Simulation summary

When Cs2Be2O(P2O7) (C2/m, monoclinic) is calculated with r2SCAN+rVV10, the magnetic moment is 0.00 μB per formula unit.